Computed values

MoSi2-type OsAl2; BEEF-vdW; volume of the unit cell 84.48 Å³; number of formula units Z 2
orthorhombic PbCdSn2Te4 (Imma, no. 74); PBEsol; volume of the unit cell 973.7 Å³; number of formula units Z 4; volume per atom 30.43 Å³
orthorhombic Mn2OSe (Pna21, no. 33); r2SCAN; volume of the unit cell 282.1 Å³; number of atoms in the cell 16
tetragonal AgNO3 (P-421m, no. 113); r2SCAN+rVV10; volume of the unit cell 114.4 Å³; number of formula units Z 2
monoclinic Rb2CaSn2Se4 (C2/m, no. 12); HSE06; volume of the unit cell 587.1 Å³; number of formula units Z 2
hexagonal SnZnO2 (P63mc, no. 186); SCAN+rVV10; volume of the unit cell (Z = 2) 119.8 Å³; volume per atom 14.98 Å³
triclinic Fe2Sb2SeS (P-1, no. 2); r2SCAN; volume of the unit cell 206.5 Å³; number of atoms in the cell 12; volume per atom 17.20 Å³
Cs2CaCdP2 (P-4m2); N12; volume of the unit cell (Z = 1) 184.9 Å³; volume per atom 30.82 Å³
rhombohedral Zn2SnGeO6 (R3, no. 146); r2SCAN; volume of the unit cell (hexagonal axes) 312.2 Å³; number of atoms in the cell 30
monoclinic Ca2OBrI (C2/m, no. 12); PBEsol; volume of the unit cell (Z = 4) 548.3 Å³; volume per atom 27.41 Å³
orthorhombic CH3Br (Cmc21, no. 36); PBEsol+D3(BJ); volume of the unit cell 232.5 Å³; number of formula units Z 4; volume per atom 11.62 Å³
antiperovskite Fe3RhN; r2SCAN; volume of the unit cell (Z = 1) 56.50 Å³; volume per atom 11.30 Å³